{"compound": "ordered Hf0.5Zr0.5N", "space_group": "Pmmn", "method": "DFT-PBEsol", "unit cell volume [Å³]": 92.55, "number of atoms in the cell": 8}
{"compound": "ordered In0.5Ga1.5PBi", "space_group": "Amm2", "method": "GAM", "unit cell volume [Å³]": 470.8, "number of atoms in the cell": 16}
{"compound": "MgSn", "space_group": "Pm-3m", "method": "DFT-r2SCAN", "unit cell volume [Å³]": 47.42, "number of atoms in the cell": 2}
{"compound": "Mg3SrO4", "space_group": "Cmmm", "method": "DFT-PBEsol", "unit cell volume (16 atoms) [Å³]": 181.3, "volume per atom [Å³]": 11.33}
{"compound": "LuScNi2Ga4", "space_group": "Amm2", "method": "r2SCAN+rVV10", "unit cell volume (16 atoms) [Å³]": 249.4}
{"compound": "MnAl2O4", "space_group": "Imma", "method": "DFT-r2SCAN", "unit cell volume [Å³]": 274.7, "number of atoms in the cell": 28}
{"compound": "InAlSb2", "space_group": "P3m1", "method": "DFT-PBE", "unit cell volume [Å³]": 132.8, "number of formula units Z": 1}
{"compound": "BaCuAs", "space_group": "P213", "method": "r2SCAN+rVV10", "unit cell volume (Z = 4) [Å³]": 295.7}
{"compound": "Co3Ni2Ag", "space_group": "P-6m2", "method": "DFT-PBEsol", "unit cell volume (Z = 1) [Å³]": 69.25}
{"compound": "ScVO4", "space_group": "P2/c", "method": "DFT-r2SCAN", "unit cell volume [Å³]": 122.4, "number of formula units Z": 2}
{"compound": "Sn4TeSe3", "space_group": "Pm-3m", "method": "DFT (LDA)", "unit cell volume [Å³]": 219.7, "number of formula units Z": 1, "volume per atom [Å³]": 27.46}
{"compound": "W3Mo2C5", "space_group": "Cm", "method": "SevenNet-0 (machine-learned potential)", "unit cell volume [Å³]": 210.7, "number of formula units Z": 2}